r2SCAN run on CuPt2Sc (I4/mmm, tetragonal) finished: interband ε2 (0.5 eV) = 3.9, interband ε2 (0.75 eV) = 12, interband ε2 (1 eV) = 15, interband ε2 (1.25 eV) = 25, interband ε2 (1.5 eV) = 31, interband ε2 (2 eV) = 26
r2SCAN run on Ga5Ni2Mg (Immm, orthorhombic) finished: interband ε2 (0.5 eV) = 72, interband ε2 (0.75 eV) = 50, interband ε2 (1 eV) = 40, interband ε2 (1.25 eV) = 40, interband ε2 (1.5 eV) = 29, interband ε2 (2 eV) = 25
r2SCAN run on Na3Ba7Pd2 (Cmmm) finished: interband ε2 (3 eV) = 3.7, interband ε2 (5 eV) = 1.4
r2SCAN run on RbCdIn6 (P4/mmm) finished: interband ε2 (0.5 eV) = 110, interband ε2 (0.75 eV) = 70, interband ε2 (1 eV) = 41, interband ε2 (1.25 eV) = 30, interband ε2 (1.5 eV) = 27, interband ε2 (2 eV) = 18
r2SCAN run on Cu3Ag (P4/nmm) finished: interband ε2 (0.5 eV) = 17, interband ε2 (0.75 eV) = 12, interband ε2 (1 eV) = 5.1, interband ε2 (1.25 eV) = 2.3, interband ε2 (1.5 eV) = 1.7, interband ε2 (2 eV) = 6.1
r2SCAN run on Ru4ZrY (F-43m, cubic) finished: interband ε2 (0.5 eV) = 129, interband ε2 (0.75 eV) = 62, interband ε2 (1 eV) = 62, interband ε2 (1.25 eV) = 62, interband ε2 (1.5 eV) = 58, interband ε2 (2 eV) = 53
r2SCAN run on Zn12CuPd3 (P4/mmm, tetragonal) finished: interband ε2 (0.5 eV) = 72, interband ε2 (0.75 eV) = 28, interband ε2 (1 eV) = 12, interband ε2 (1.25 eV) = 6.1, interband ε2 (1.5 eV) = 4.8, interband ε2 (2 eV) = 12
r2SCAN run on Sc4CO3 (Pm-3m) finished: interband ε2 (0.5 eV) = 28, interband ε2 (0.75 eV) = 20, interband ε2 (1 eV) = 5.2, interband ε2 (1.25 eV) = 3.6, interband ε2 (1.5 eV) = 4.0, interband ε2 (2 eV) = 1.8
r2SCAN run on Zn2RuY (P21/m, monoclinic) finished: interband ε2 (3 eV) = 13, interband ε2 (5 eV) = 6.3
r2SCAN run on PtIrMg4La2 (Amm2, orthorhombic) finished: interband ε2 (3 eV) = 13, interband ε2 (5 eV) = 5.1
r2SCAN run on La3Mg2Ag4 (C2/m) finished: interband ε2 (3 eV) = 6.3, interband ε2 (5 eV) = 4.9
r2SCAN run on Zn4HfMg (P6/mmm, hexagonal) finished: interband ε2 (0.5 eV) = 15, interband ε2 (0.75 eV) = 12, interband ε2 (1 eV) = 11, interband ε2 (1.25 eV) = 15, interband ε2 (1.5 eV) = 16, interband ε2 (2 eV) = 23